DFT results

Crystal, Space group, Functional, Result
AuCuK₄Sb₂, "C2/m, #12", r2SCAN+rVV10, me* at 2° from c 0.20 mₑ; electron effective mass along [010] 0.75 mₑ; me* at 2° from the (100) plane normal 0.88 mₑ
B₂GeO₆Pb, "R3̄, #148", DFT-r2SCAN, electron eff. mass (ab plane) 0.54 mₑ; conduction-band effective mass along c 0.88 mₑ
KO₈S₂Y, "P3̄, #147", DFT-r2SCAN, electron eff. mass (ab plane) 2.2 mₑ; conduction-band effective mass along c 9.6 mₑ
K2Y4Cu4S9, C2/m, DFT-r2SCAN, electron effective mass along [010] 0.32 mₑ; electron effective mass me* along the a direction 1.0 mₑ